Q: What does r²SCAN give for BaAlF$_{5}$ (barium pentafluoroaluminate) [P2$_{1}$2$_{1}$2$_{1}$]?
A: The m$_{h}$* along a is 9.2 m₀, the b-axis hole mass m$_{h}$,b is 21 m₀ and the hole effective mass along [001] is 22 m₀.

Q: What does r2SCAN+rVV10 give for C$_{26}$H$_{42}$Si$_{2}$ [P$\bar{1}$]?
A: The hole effective mass m$_{h}$* at 6° to the [111] axis is 2.5 m₀ and the hole effective mass m$_{h}$* at 16° to the [1$\bar{1}$1] axis is 12 m₀.